Calculated properties

With PET-MAD-S 1.6 (machine-learned potential), we obtain for BaMgAg2Te2F2 (P4mm) a lowest optical phonon at the zone centre (negative if imaginary) of -168.8 cm⁻¹.
Calculations on BaCu2Al (R-3m) (+1.5% uniaxial strain along [0001]) with PET-MAD-S 1.6 (machine-learned potential) yield a lowest optical phonon at the zone centre (negative if imaginary) of 51.10 cm⁻¹.
With PBEsol, we obtain for LiAuH2 (R-3m, no. 166) (-3% strain along [11-20], no Poisson relaxation) a lowest optical phonon at the zone centre (negative if imaginary) of 240.7 cm⁻¹.
With SevenNet-l3i5 (machine-learned potential), we obtain for RbCrS2 (R3m, no. 160) ((10-10) biaxial strain, ε = -2%) a lowest optical phonon at the zone centre (negative if imaginary) of 79.95 cm⁻¹.
With HSE06, we obtain for NiCuIn4 (P4/mmm, no. 123) (constrained to the NiAgIn4 lattice) a lowest optical phonon at the zone centre (negative if imaginary) of 59.89 cm⁻¹.
Calculations on HgZn2S2Te (Imm2) with r²SCAN yield a lowest optical phonon at the zone centre (negative if imaginary) of 26.29 cm⁻¹, a mean lattice thermal conductivity at 300 K of 1.523 W/(m K) and a mean lattice thermal conductivity at 300 K with a single isotope of each element of 1.542 W/(m K).
Calculations on Zr3S2Se4 (R3, no. 146) (uniaxial [0001] strain of -2%) with r2SCAN+D3(BJ) yield a lowest optical phonon at the zone centre (negative if imaginary) of 66.74 cm⁻¹.
With PBEsol, we obtain for Lu2InGe (Amm2, no. 38) a lowest optical phonon at the zone centre (negative if imaginary) of 59.41 cm⁻¹, an electron-phonon coupling constant λ of 0.341 and an electrons' mean free path at 300 K of 6.200 nm.
With PET-MAD-S 1.6 (machine-learned potential), we obtain for Mg4CuGa (I422) (+1.5% biaxial strain in the (100) plane) a lowest optical phonon at the zone centre (negative if imaginary) of 114.1 cm⁻¹.
Calculations on K2CdSiSe4 (I-42m, no. 121) with r²SCAN yield a lowest optical phonon at the zone centre (negative if imaginary) of 62.23 cm⁻¹.
Calculations on Ag4Cu2Ga (I4/mmm, no. 139) with PET-OMat-S (machine-learned potential) yield a lowest optical phonon at the zone centre (negative if imaginary) of -50.26 cm⁻¹.
With PET-OMat-S (machine-learned potential), we obtain for InAl4N2As3 (R3m, no. 160) (constrained to the InAl4N2P3 lattice) a lowest optical phonon at the zone centre (negative if imaginary) of 29.15 cm⁻¹.